HSE03 predicts that cesium cobalt trichloride in P63/mmc, no. 194 has a theoretical band gap of 2.89 eV.
hybrid DFT (HSE06) gives the (100) surface plane of Y2Pt2Bi in P4/mbm, no. 127 (11.8 Å film) a theoretical band gap of 0.00 eV.
hybrid DFT (HSE06) gives AgPuO3 in Pnma, no. 62 a theoretical band gap of 1.87 eV.
DFT (LDA) predicts that K2GeMoN4 in I-4 has a theoretical band gap of 2.14 eV.
HISS+SOC predicts that In2Al5As7 in I-4m2, no. 119 has a theoretical band gap of 2.07 eV.
DFT (r2SCAN) gives marcasite-type NiSe2 in Pnnm a theoretical band gap of 0.35 eV.
r2SCAN+rVV10 gives IrPtSnSiSb in P-3m1, no. 164 (no spin) a theoretical band gap of 0.00 eV.
hybrid DFT (HSE06) predicts that Ag2SnSeS2 in Cmc21, no. 36 has a theoretical band gap of 1.04 eV.
DFT (r2SCAN) predicts that cubic antiperovskite Na3OCl has a theoretical band gap of 2.74 eV.
hybrid DFT (HSE06) predicts that CsRbMgSe2 in I-4m2, no. 119 has a theoretical band gap of 1.99 eV.
r2SCAN+D3(BJ) predicts that CaAsO3 in R-3 has a theoretical band gap of 1.58 eV.
hybrid DFT (HSE06) predicts that Zn2Fe(PO4)2 in P-1, no. 2 has a theoretical band gap of 3.62 eV.